{"formula": "WO(P2O7)", "sg": "Pnma", "case": "n-type carriers", "xc": "r2SCAN+SOC", "600 K Seebeck coefficient when doped to 1e+18 carriers per cubic centimeter [μV K⁻¹]": -758, "600 K Seebeck coefficient when doped to 1e+19 carriers per cubic centimeter [μV K⁻¹]": -560, "600 K Seebeck coefficient when doped to 1e+20 carriers per cubic centimeter [μV K⁻¹]": -361, "600 K Seebeck coefficient when doped to 1e+21 carriers per cubic centimeter [μV K⁻¹]": -157}
{"formula": "Hg2P2O7·2H2O", "sg": "P-1", "case": "n-type carriers", "xc": "r2SCAN+SOC", "600 K Seebeck coefficient when doped to 1e+18 carriers per cubic centimeter [μV K⁻¹]": -499, "600 K Seebeck coefficient when doped to 1e+19 carriers per cubic centimeter [μV K⁻¹]": -303, "600 K Seebeck coefficient when doped to 1e+20 carriers per cubic centimeter [μV K⁻¹]": -128}
{"formula": "Ag2HgSnS4", "sg": "I-42m", "case": "n-type carriers", "xc": "HSE06+SOC", "600 K Seebeck coefficient when doped to 1e+18 carriers per cubic centimeter [μV K⁻¹]": -334, "600 K Seebeck coefficient when doped to 1e+19 carriers per cubic centimeter [μV K⁻¹]": -156, "600 K Seebeck coefficient when doped to 1e+20 carriers per cubic centimeter [μV K⁻¹]": -51}
{"formula": "ZnTiTeO6", "sg": "P-31c", "case": "n-type carriers", "xc": "HSE06+SOC", "600 K Seebeck coefficient when doped to 1e+18 carriers per cubic centimeter [μV K⁻¹]": -653, "600 K Seebeck coefficient when doped to 1e+19 carriers per cubic centimeter [μV K⁻¹]": -455, "600 K Seebeck coefficient when doped to 1e+20 carriers per cubic centimeter [μV K⁻¹]": -261, "600 K Seebeck coefficient when doped to 1e+21 carriers per cubic centimeter [μV K⁻¹]": -93}
{"formula": "Sb2SeS2", "sg": "C2/m", "case": "p-type transport", "xc": "HSE06+SOC", "600 K Seebeck coefficient when doped to 1e+18 carriers per cubic centimeter [μV K⁻¹]": 593, "600 K Seebeck coefficient when doped to 1e+19 carriers per cubic centimeter [μV K⁻¹]": 396, "600 K Seebeck coefficient when doped to 1e+20 carriers per cubic centimeter [μV K⁻¹]": 210, "600 K Seebeck coefficient when doped to 1e+21 carriers per cubic centimeter [μV K⁻¹]": 92}
{"formula": "K2BaMo2O8", "sg": "R-3m", "case": "electrons", "xc": "r2SCAN+SOC", "600 K Seebeck coefficient when doped to 1e+18 carriers per cubic centimeter [μV K⁻¹]": -795, "600 K Seebeck coefficient when doped to 1e+19 carriers per cubic centimeter [μV K⁻¹]": -597, "600 K Seebeck coefficient when doped to 1e+20 carriers per cubic centimeter [μV K⁻¹]": -399, "600 K Seebeck coefficient when doped to 1e+21 carriers per cubic centimeter [μV K⁻¹]": -204}
{"formula": "V2Mo2O11", "sg": "R-3m", "case": "n-type carriers", "xc": "r2SCAN+SOC", "remark": "The undoped crystal's own electrons and holes change the coefficient by 10 μV/K or more up to 10¹⁹ per cm³ at 900 K, and the second set's often at heavier doping and lower temperature too. Those values hang on the gap, and on giving electrons and holes the same relaxation time. r2SCAN usually makes a gap too narrow. HSE06 gives these bands a gap of 1.74 eV", "600 K Seebeck coefficient when doped to 1e+18 carriers per cubic centimeter [μV K⁻¹]": -670, "600 K Seebeck coefficient when doped to 1e+19 carriers per cubic centimeter [μV K⁻¹]": -474, "600 K Seebeck coefficient when doped to 1e+20 carriers per cubic centimeter [μV K⁻¹]": -287, "600 K Seebeck coefficient when doped to 1e+21 carriers per cubic centimeter [μV K⁻¹]": -148}
{"formula": "Ag3AsS4", "sg": "Pmn21", "case": "electrons", "xc": "r2SCAN+SOC", "remark": "The undoped crystal's own electrons and holes change the coefficient by 10 μV/K or more up to 10¹⁸ per cm³ at 900 K, and the second set's often at heavier doping and lower temperature too. Those values hang on the gap, and on giving electrons and holes the same relaxation time. r2SCAN usually makes a gap too narrow. HSE06 gives these bands a gap of 1.56 eV", "600 K Seebeck coefficient when doped to 1e+18 carriers per cubic centimeter [μV K⁻¹]": -372, "600 K Seebeck coefficient when doped to 1e+19 carriers per cubic centimeter [μV K⁻¹]": -188, "600 K Seebeck coefficient when doped to 1e+20 carriers per cubic centimeter [μV K⁻¹]": -68}
{"formula": "Bi12GeO20", "sg": "I23", "case": "holes", "xc": "r2SCAN+SOC", "600 K Seebeck coefficient when doped to 1e+18 carriers per cubic centimeter [μV K⁻¹]": 718, "600 K Seebeck coefficient when doped to 1e+19 carriers per cubic centimeter [μV K⁻¹]": 519, "600 K Seebeck coefficient when doped to 1e+20 carriers per cubic centimeter [μV K⁻¹]": 323, "600 K Seebeck coefficient when doped to 1e+21 carriers per cubic centimeter [μV K⁻¹]": 144}
{"formula": "Ca4SbPO", "sg": "I4mm", "case": "holes", "xc": "r2SCAN+SOC", "600 K Seebeck coefficient when doped to 1e+18 carriers per cubic centimeter [μV K⁻¹]": 552, "600 K Seebeck coefficient when doped to 1e+19 carriers per cubic centimeter [μV K⁻¹]": 358, "600 K Seebeck coefficient when doped to 1e+20 carriers per cubic centimeter [μV K⁻¹]": 188, "600 K Seebeck coefficient when doped to 1e+21 carriers per cubic centimeter [μV K⁻¹]": 79}
{"formula": "Ca5Ge3O11", "sg": "P-1", "case": "n-type carriers", "xc": "r2SCAN+SOC", "600 K Seebeck coefficient when doped to 1e+18 carriers per cubic centimeter [μV K⁻¹]": -488, "600 K Seebeck coefficient when doped to 1e+19 carriers per cubic centimeter [μV K⁻¹]": -293, "600 K Seebeck coefficient when doped to 1e+20 carriers per cubic centimeter [μV K⁻¹]": -120}
{"formula": "HfTi2Ni4As4", "sg": "Pm", "case": "holes", "xc": "r2SCAN+SOC", "remark": "The undoped crystal's own electrons and holes change the coefficient by 10 μV/K or more up to 10²⁰ per cm³ at 300 K, up to 10²¹ at 600 K and up to 10²¹ at 900 K, and the second set's often at heavier doping and lower temperature too. Those values, of which some even have their sign reversed, hang on the overlap, and on giving electrons and holes the same relaxation time. r2SCAN can close a real gap. HSE06 gives these bands no gap", "600 K Seebeck coefficient when doped to 1e+18 carriers per cubic centimeter [μV K⁻¹]": -2, "600 K Seebeck coefficient when doped to 1e+19 carriers per cubic centimeter [μV K⁻¹]": -2, "600 K Seebeck coefficient when doped to 1e+20 carriers per cubic centimeter [μV K⁻¹]": 2, "600 K Seebeck coefficient when doped to 1e+21 carriers per cubic centimeter [μV K⁻¹]": 26}